DFT results

compound & symmetry & method & reflection dip wavelength λ_dip [nm] & dip reflectance [%] \\
\hline
MgNi2Ga & P4/mmm & r²SCAN & 420 & 36 \\
monoclinic O6 Re2 Sb1 & C2/c & r²SCAN & 510 & 20 \\
orthorhombic Bi1 Mg3 Rh1 & Pmma & r²SCAN & 520 & 50 \\
CaYTeSe & R3m & r2SCAN+rVV10 & 610 & 10 \\
tetragonal Ba2 Ga4 Pt3 Zn1 & P-4m2 & r²SCAN & 410 & 43 \\
cubic Fe1 Ga1 Pt1 Ti1 & F-43m & r²SCAN & 580 & 45 \\
triclinic Mo6 Nb1 V2 & P-1 & r²SCAN & 410 & 55 \\
Ba2InAl & Imm2 & r²SCAN & 480 & 44 \\
orthorhombic Ba1 Ge3 Sr1 & Cmmm & r²SCAN & 480 & 34 \\
orthorhombic Ir1 Mg2 O8 Rh1 & Cmmm & r²SCAN & 400 & 17 \\
orthorhombic Cu1 Ga3 Sc2 & Pmm2 & r²SCAN & 420 & 44 \\